Simulation summary

Ru5Ni (P-6m2, no. 187), under uniaxial strain of +2.4% in the [1-100] direction; r2SCAN; cell parameter a 2.733 angstrom; cell parameter along the c axis 12.48 angstrom; mass per unit volume 11.78 g/cm³; mean nearest-neighbor separation 2.586 angstrom; shortest Ru–neighbor distance in the first coordination shell 2.555 angstrom; largest Ru–ligand distance in the first coordination shell 2.733 angstrom